DFT results

When a film of RuAl(110) [Pm$\bar{3}$m] on V$_2$MoO$_8$(010) [Cmm2] is calculated with r²SCAN+rVV10, the closest atomic contact across the interface is 1.77 Å and the potential step due to the interface dipole is -1.86 eV.
When a film of In(110) [I4/mmm] on In$_2$O$_3$(100) [Ia$\bar{3}$] is calculated with r²SCAN+rVV10, the closest atomic contact across the interface is 2.11 Å.
When a film of GeSb$_2$Te$_4$(0001) [R$\bar{3}$m] on B(10$\bar{1}$1) [R$\bar{3}$m] is calculated with r²SCAN+rVV10, the closest atomic contact across the interface is 2.29 Å.
We ran r²SCAN+rVV10 on a film of Fe(111) [Im$\bar{3}$m] on InSe(0001) [P6$_3$/mmc] and found that its closest atomic contact across the interface is 2.47 Å and its potential step due to the interface dipole is -0.844 eV.
We ran r²SCAN+rVV10 on a film of YMg(110) [Pm$\bar{3}$m] on GaP(110) [F$\bar{4}$3m] and found that its closest atomic contact across the interface is 2.72 Å and its potential step due to the interface dipole is -0.776 eV.
When a film of HfB$_2$(0001) [P6/mmm] on HoAuSn(110) [F$\bar{4}$3m] is calculated with r²SCAN+rVV10, the closest atomic contact across the interface is 2.81 Å and the potential step due to the interface dipole is 0.869 eV.
When a film of MgAg(110) [Pm$\bar{3}$m] on Si$_3$N$_4$(10$\bar{1}$0) [P6$_3$/m] is calculated with r²SCAN+rVV10, the closest atomic contact across the interface is 1.99 Å and the potential step due to the interface dipole is -1.48 eV.
We ran r²SCAN+rVV10 on Fm-3m ZrC(100) on I41md NbP(001) and found that its closest atomic contact across the interface is 2.14 Å.